Computed values

Within HSE06 hybrid DFT, a slab model of the (11-20) surface of La-Au-Cu compound LaAuCu2 (about 9 Å thick (on the ordered crystal's own axes), with Zn for the outermost Au) (remark: doubtful: this k-mesh is coarse for a metal) is found to have a WF of 3.50 eV.